[AM05+U] MgMnS2 (P-4m2): total magnetic moment per formula unit = 0.00 μB
[optB86b-vdW] HfTe2 (Fd-3m): total magnetic moment per formula unit = 0.00 μB
[r2SCAN] Ba1 Ga3 In1 (I4̄m2, no. 119): total magnetic moment per formula unit = 0.00 μB
[r2SCAN] Cu3 In4 N5 Sr8 (Immm, no. 71): total magnetic moment per formula unit = 0.00 μB